DFT results

delta-Y2S3 was studied in r2SCAN, where its volume of the conventional unit cell (30 atoms) equals 717.6 Å³. Within PBEsol, Ag2InGaSe4 [I-4] is found to have a volume of the conventional unit cell of 413.3 Å³ and a number of formula units Z of 2.